Simulation summary

r2SCAN+D4 gives Ge$_2$Te$_3$ [R$\bar{3}$] a unit-cell volume (hexagonal axes) of 1028 Å³ and a number of atoms in the cell of 30. MACE-MPA-0 (machine-learned potential) gives LiHfCoGe [F-43m] a volume of the conventional unit cell of 214.3 Å³ and a number of formula units Z of 4.